Simulation summary

BaSn2 (space group P-3m1), temperature: 300
functional: Boltzmann equation in PET-OMat, on a structure that the potential relaxed and DFT didn't
remark: without scattering by electrons; metallic, and in good metals electrons carry most of the heat; the lattice part leaves out scattering by electrons, so may be too high
κ_lat along the b axis at room temperature from the phonon Boltzmann equation with a machine-learned potential: 5.02 W m-1 K-1
c-axis lattice thermal conductivity at room temperature from the Boltzmann transport equation with a machine-learned potential: 3.65 W m-1 K-1